Formula, Space group, Theory, Result
Y2BiPS2, P-4m2, DFT (r2SCAN), unit-cell volume 133.5 Å³; number of formula units Z 1
MnFe2Ni5, Cmmm, DFT (PBEsol), cell volume 172.8 Å³; number of atoms in the cell 16
Ta3N5, Cmcm, rev-vdW-DF2, unit-cell volume (Z = 4) 411.8 Å³
MgCd2Te3, P3m1, DFT (PBE), conventional cell volume 212.1 Å³; number of formula units Z 1
SiO2, I-42d, PBE0, unit-cell volume (72 atoms) 1322 Å³
ordered Hf0.75Ti0.25O2, P-43m, revTPSS, unit-cell volume (12 atoms) 128.3 Å³
NiPt2, Cmcm, DFT (r2SCAN), cell volume V 167.4 Å³; number of atoms in the cell 12; volume per atom 13.95 Å³
DyH3, P63/mmc, DFT (r2SCAN), volume of the unit cell (Z = 2) 76.10 Å³